Within HSE06, Cd3Hg4STe6 [Cm] (remark: doubtful: it includes the strain energy of another functional's geometry) is found to have a formation energy of -0.40 eV atom⁻¹.
Within r2SCAN+rVV10, RbNdTeSe [R3m] is found to have a formation energy of -1.84 eV atom⁻¹.
Within r2SCAN, Sc3Ni [Immm] is found to have a formation energy of -0.20 eV atom⁻¹.
Within r2SCAN, CeMo2Si2C [P4/mmm] is found to have a formation energy of -0.54 eV atom⁻¹.
ScNi2B [P6222] was studied in r2SCAN, where its formation energy equals -0.56 eV atom⁻¹.
Cu2C2N2SeS [Pc] ((2+2) SL) was studied in PBEsol+D3(BJ) (remark: doubtful: it includes the strain energy of another functional's geometry), where its formation energy equals 0.39 eV atom⁻¹.
Ru3Te4 [R-3m] was studied in OFR2 (remark: doubtful: it includes the strain energy of another functional's geometry), where its formation energy equals 0.04 eV atom⁻¹.
AlGa5Te6 [Cm] was studied in HSE06+D3(BJ), where its formation energy equals -0.40 eV atom⁻¹.
Within r2SCAN+rVV10, Co2MnNi6 [C2/m] (remark: doubtful: it includes the strain energy of another functional's geometry) is found to have a formation energy of -0.05 eV atom⁻¹.
Cu13Ga2 [C2/m] was studied in r2SCAN, where its formation energy equals -0.06 eV atom⁻¹.
Within r2SCAN, Cs2Li2PuO4 [C2/m] is found to have a formation energy of -2.31 eV atom⁻¹.
RuNbN [P4/nmm] was studied in r2SCAN, where its formation energy equals -0.69 eV atom⁻¹.